Calculated properties

rhombohedral Pb3Sb2Te2S4 (R-3m) was studied in r2SCAN+rVV10, where its net magnetic moment equals 0.00 μB/formula unit.